Within r2SCAN+rVV10, (NO2)ClO4 [C2/c] is found to have a hole mass (along b) of 13 m_e, a hole mass (at 16° from c) of 14 m_e and a hole mass (at 16° from the normal to the bc plane) of 17 m_e.
Within r2SCAN with hybrid band edges, amorphous Sr0.6Si0.4O1.4 on 4H-SiC (remark: a learned potential made the glass) is found to have a hole barrier of 1.759 eV.
Within PET-OMAD-S (machine-learned potential), AgAl4 [R-3m] (+1% axial strain in the [11-20] direction) is found to have a lowest optical phonon at the zone centre (negative if imaginary) of 73.35 cm⁻¹.
Within r2SCAN+rVV10, Sc5Hf5Ge6 [Amm2] is found to have a shear modulus of 85 GPa and a Young's modulus of 205 GPa.
the CuZn (110)/Ta-ended ε-TaN-type TaN (0001) interface was studied in r2SCAN+rVV10, where its work of separation equals 4.98 J/m², its work of adhesion (at most twice the metal's surface energy) equals 3.23 J/m², its contact angle equals 0 degrees and its spacing equals 2.01 Å.
RhIr4Ga5 [P4/mmm] was studied in r²SCAN, where its shear modulus equals 72.9 GPa, its Young's modulus equals 199 GPa, its Poisson ratio equals 0.36, its density equals 14.7 g/cm³, its hydrostatic bulk modulus equals 240 GPa and its universal anisotropy index equals 0.02.
chalcopyrite In0.5Ga0.5P was studied in r²SCAN (remark: signs depend on the cell's orientation), where its ions' part of the Pockels coefficient (r63) equals 0.51 pm/V and its ions' part of the Pockels coefficient (r41) equals 0.60 pm/V.
Tl2Cu2ThSe4 [C2/m] was studied in HSE, where its calculated band gap equals 1.75 eV.